DFT results

| Formula | Symmetry | Case | Theory | Remark | Result |
|---|---|---|---|---|---|
| FeAmI6 | C2/m | - | r2SCAN+U+rVV10 | - | μ_Fe -3.69 Bohr magnetons; μ_Am 5.86 Bohr magnetons |
| cesium sodium lutetium fluoride Cs2NaLuF6 | Fm-3m | - | r2SCAN | - | stiffness matrix element C11 65.7 GPa; stiffness matrix element C12 26.0 GPa; stiffness matrix element C44 22.6 GPa |
| LiGdPtGe2 | I-4m2 | - | PBEsol | - | crystallographic density D_x 9.574 g cm⁻³; mean nearest-neighbour distance 2.594 Å; lattice constant a 4.054 Å; unit-cell edge length c 10.65 Å; average nearest-neighbor distance at the 8-coordinate Li site 2.677 Å |
| nickel palladium fluoride NiPd2F8 | C2/m | - | r2SCAN+U | - | minimum Pd–F interatomic distance 1.93 Å; minimum Ni–F interatomic distance 1.95 Å |
| tungsten oxide W17O47 | P2/m | - | r2SCAN | - | N(E_F) including spin-orbit coupling 0.16 per eV per atom; atomisation energy per atom including spin-orbit effects 6.40 eV per atom |
| Cu2CdSiTeSe3 | Cm | - | r2SCAN | - | static relative permittivity 12 |
| PtRh2Te2 | Ibam | - | r2SCAN | - | bare conduction-electron plasma energy E_p 2.96 eV; lowest bare plasma energy over all polarisations 2.67 eV; lowest plasmon energy 20.87 eV; absorptance averaged over the solar spectrum in the opaque limit 43 %; light transmittance τ_v of a 10 nm layer 23 %; energy width ΔE of the hyperbolic window 0.00 eV |
| InGaAsP | R3m | holes | HSE06 + spin-orbit coupling | - | thermopower at room temperature for a doping level of 1e+18 cm⁻³ 345 uV/K; thermopower at room temperature for a doping level of 1e+19 cm⁻³ 175 uV/K; thermopower at room temperature for a doping level of 1e+20 cm⁻³ 84 uV/K; thermopower at room temperature for a doping level of 1e+21 cm⁻³ 28 uV/K |
| C6H4Cl2N2NiS | Pmma | - | r2SCAN+rVV10 | - | principal EFG component V_zz at the Ni site -3.37 ×10²¹ V/m²; EFG asymmetry parameter η at the Ni site 0.06; abs(C_Q) for Ni 13.2 MHz; maximum nickel nuclear quadrupole resonance (NQR) frequency 6.60 MHz; principal EFG component V_zz at the N site -4.92 ×10²¹ V/m²; EFG asymmetry parameter η at the N site 0.79 |
| paramontroseite vanadium(IV) oxide | - | +2% strain applied along the [001] axis | r2SCAN | - | longest O–neighbour distance in the first coordination sphere 2.090 Å; mean ε_trans -0.572 % |
| SeO2 | P212121 | - | r2SCAN+rVV10 and r2SCAN | - | stiffness matrix element C44 31.8 GPa; stiffness matrix element C55 15.9 GPa; stiffness matrix element C66 11.9 GPa |
| Sc-Co-In compound ScCoIn2 | Cmcm | - | r2SCAN | - | density of states at the Fermi energy 0.34 per eV per atom |
| C6H14N4O6 | P21/c | - | r2SCAN+rVV10 shifted to the HSE06 gap | - | refractive index at 589 nm in a direction 48° from the a axis 1.46; n at 589 nm along the indicatrix axis 32° from the crystallographic c axis 1.68; n (E ∥ b, λ = 589 nm) 1.69 |
| potassium thallium nickel fluoride KTlNiF6 | P-31c | - | HSE06 | - | largest absolute integrated magnetization in any Ni atomic sphere 1.76 Bohr magnetons |
| Cu2SrSnSe4 | I-42m | - | B3PW91 | doubtful: it relaxed to a cell whose proportions differ from the given one's by over 8% | calculated lowest direct bandgap 2.115 eV |
| spinel CdRh2O4 | - | - | HSEsol | - | net spin moment 0.0 μ_B/atom |